DFT results

Formula & Space group & Theory & Electronic permittivity & Lowest optical vibration at Γ [cm⁻¹] & Highest vibration at Γ, with the longitudinal shift [cm⁻¹] \\
\hline
Ba7SrTi8O24 & I4mm, No. 107 & hybrid DFT (HSE06) & 4.91 & -110 & 813 \\